Q: What does r2SCAN+U give for orthorhombic NaCrTi₂O₆ [Cmmm]?
A: The magnetic moment is 0.00 μB per formula unit.

Q: What does HSE06 hybrid DFT give for monoclinic Cu₂Ti₃Nb₂O₁₂ [C2]?
A: The magnetic moment is 0.00 μB per formula unit.

Task: estimate the DFT (PBE) result for orthorhombic LaBO₃.
Answer: magnetic moment 0.00 μB per formula unit

Q: What does r2SCAN+U give for rhombohedral Ni₂CoMnO₆ [R3]?
A: The magnetic moment is 2.0 μB per formula unit.

Task: estimate the r2SCAN+rVV10 result for BiZn2VO6 [P-1].
Answer: magnetic moment 0.00 μB per formula unit

Q: What does WC give for cubic Sc₄FeRu₃ [Im3̄m] (remark: another spin order may be lower)?
A: The magnetic moment is 1.67 μB per formula unit.

Task: estimate the r2SCAN+rVV10 result for rhombohedral MgPt₃ [R3̄m].
Answer: magnetic moment 0.00 μB per formula unit

Q: What does r2SCAN meta-GGA give for LaOF [Pnma]?
A: The magnetic moment is 0.00 μB per formula unit.

Q: What does HSE06 hybrid DFT give for rhombohedral MgCrO₃ [R3̄] (remark: another spin order may be lower)?
A: The magnetic moment is 2.0 μB per formula unit.

Task: estimate the r2SCAN meta-GGA result for tetragonal Ti₉ZnAl₂ [P4/mmm].
Answer: magnetic moment 0.00 μB per formula unit

Task: estimate the HSE06 hybrid DFT result for tetragonal ErZrBi [P4/nmm] (remark: another spin order may be lower).
Answer: magnetic moment 2.28 μB per formula unit

Q: What does r2SCAN+U give for monoclinic CaCo₄O₈ [C2/m]?
A: The magnetic moment is 0.00 μB per formula unit.

Task: estimate the r2SCAN+U result for tetragonal AgUF₆ [P4₂/mcm] (remark: the magnetic order is undecided).
Answer: magnetic moment 0.00 μB per formula unit

Task: estimate the r2SCAN+rVV10 result for orthorhombic SrInBi [Pnma].
Answer: magnetic moment 0.00 μB per formula unit

Task: estimate the r2SCAN meta-GGA result for Ni5Rh2Cu [I4/mmm].
Answer: magnetic moment 5.47 μB per formula unit

Q: What does r2SCAN meta-GGA give for orthorhombic NaCaSbO₄ [Pmc2₁]?
A: The magnetic moment is 0.00 μB per formula unit.

Q: What does rev-vdW-DF2 give for orthorhombic KCu₂S₂ [Imm2]?
A: The magnetic moment is 0.00 μB per formula unit.

Q: What does r2SCAN meta-GGA give for rhombohedral LiHfGeTaO₆ [R3m]?
A: The magnetic moment is 0.00 μB per formula unit.

Q: What does HSE06 hybrid DFT give for hexagonal MnFe [P6mm] (remark: another spin order may be lower)?
A: The magnetic moment is 6.73 μB per formula unit.

Q: What does DFT-LDA give for FeRh2Sn [I4/mmm] (remark: not the ground state)?
A: The magnetic moment is 0.00 μB per formula unit.

Task: estimate the HSE06 hybrid DFT result for tetragonal HfNi₈ [I4/mmm].
Answer: magnetic moment 4.28 μB per formula unit

Q: What does r2SCAN+U give for monoclinic MgNiZrO₄ [P2/c] (remark: the magnetic order is undecided)?
A: The magnetic moment is 1.20 μB per formula unit.

Task: estimate the r2SCAN meta-GGA result for CaYRh2 [P4/mmm].
Answer: magnetic moment 0.00 μB per formula unit

Q: What does r2SCAN meta-GGA give for tetragonal Hf₂Co₅GaB₂ [P4/mbm]?
A: The magnetic moment is 0.00 μB per formula unit.